We ran r2SCAN meta-GGA on ScYAl2O6 in P-3m1 and found that its cell volume V (Z = 1) is 110.5 Å³.

When NdCoGa5 in P4/mmm is calculated with r2SCAN meta-GGA, the cell volume V is 124.2 Å³ and the number of atoms in the cell is 7.

When Nb4Pb4BiSb3 in I4mm is calculated with DFT (PBEsol), the cell volume V (Z = 2) is 551.5 Å³.

When Y11Pd4Zn9 in Cmmm is calculated with r2SCAN meta-GGA, the cell volume V is 1052 Å³ and the number of formula units Z is 2.

We ran DFT (PBEsol) on Y2PdCdAl4 in Amm2 and found that its cell volume V is 308.8 Å³, its number of atoms in the cell is 16 and its volume per atom is 19.30 Å³.

We ran revPBE0 on Hg3Zn5S6Te2 in P3m1 and found that its cell volume V is 396.6 Å³, its number of formula units Z is 1 and its volume per atom is 24.78 Å³.

When CaMnNH in P2_1/m is calculated with r2SCAN meta-GGA, the cell volume V is 106.6 Å³ and the number of formula units Z is 2.

We ran DFT (PBEsol) on LaLuAg2O2 in Imma and found that its cell volume V (24 atoms) is 451.2 Å³ and its volume per atom is 18.80 Å³.